Computed values

formula  symmetry  case  functional  remark  result  experiment
Pb3ZnGe3Si2O14  P321  -  r²SCAN+U, scaled to measurement  -  photoluminescence (PL) emission energy of divalent manganese from r2SCAN with a Hubbard U correction 1.59 eV  -
MgZnTh2N4  Pmma  -  r2SCAN meta-GGA  -  atomic volume 14 Å³ per atom  -
orthorhombic CrThS3  No. 62  -  r2SCAN meta-GGA  -  average potential for lithium uptake down to 0.05 V 0.80 V; lithium storage capacity with a lower cutoff voltage of 0.05 V 423 mAh/g; volumetric change when discharged against lithium to a 0.05 V cut-off 75 %  -
orthorhombic K2SiAs2  No. 72  -  r²SCAN+rVV10  -  B0 26 GPa  -
KNaV2N4  P21/m  -  r²SCAN+rVV10  -  modulus of rigidity (G) 45 GPa; elastic modulus 116 GPa  -
hexagonal lanthanum bromide  No. 176  keeping the LaCl3 lattice  DFT (PBEsol)  -  avg. NN distance rNN 2.982 Å; mean distance d_avg of the 3 nearest atoms from the Br site 2.983 Å  -
tetragonal InHfTaO6  No. 102  -  DFT (PBE)  -  crystallographic density Dx 8.26 g/cm^3; formation energy with respect to competing phases 34 meV per atom; cohesive energy per atom 6.63 eV/atom  -
orthorhombic TaSbO4  No. 52  -  r2SCAN meta-GGA  -  crystallographic density Dx 7.42 g/cm^3; formation energy with respect to competing phases -34 meV per atom; cohesive energy per atom 6.07 eV/atom  TaSbO4 (stibiotantalite, Pna21): density = 7.53 g/cm³
orthorhombic MgNb2O4  No. 44  temperature: 300  Boltzmann equation in PET-MAD, on a structure that the potential relaxed and DFT didn't  -  average phonon thermal conductivity at room temperature from Boltzmann transport with an ML potential 22.97 W/mK; lattice thermal conductivity along the most conductive direction at room temperature from the Boltzmann transport equation with a machine-learned potential 33.86 W/mK; min. principal κL (300 K, BTE, MLIP) 6.98 W/mK; κL,max/κL,min at room temperature (MLIP, BTE) 4.85; average lattice thermal conductivity without isotope scattering at room temperature from the Boltzmann transport equation with a machine-learned interatomic potential 23.35 W/mK; mode-averaged relative phonon linewidth ⟨Γ/ω⟩ (MLFF + BTE, 300 K) 0.7 %  -
GaBNP  R3m  on the lattice of AlBNP  PBE+D3(BJ)  doubtful  total (electronic + ionic) dielectric constant 10  -
monoclinic monobasic lead sulfate  No. 12  -  HSE06 hybrid DFT  -  calculated direct band gap 4.50 eV  -
orthorhombic Rb2Sn2O3  No. 63  hydrogen interstitial defect  the study of a defect (r²SCAN, against HSE06's band edges)  -  defect formation energy E_f (EF at midgap, most favorable chemical potentials) 1.74 eV  -